Calculated properties

At the r2SCAN+U level, BiCrO3 (C2/c) shows a bulk modulus B0 of 140 GPa.